We ran r2SCAN meta-GGA on BaLaON (Pca21) and found that its elastic constant (C11) is 98.6 GPa, its elastic constant (C12) is 79.4 GPa, its elastic constant (C13) is 61.2 GPa, its elastic constant (C22) is 95.6 GPa, its elastic constant (C23) is 58.7 GPa and its elastic constant (C33) is 58.1 GPa.
When Na2ZnH4 (Pnma) is calculated with r2SCAN meta-GGA, the mean Bader basin volume (Na) is 9.8 Å³, the mean Bader basin volume (Zn) is 17.0 Å³ and the mean Bader basin volume (H) is 12.4 Å³.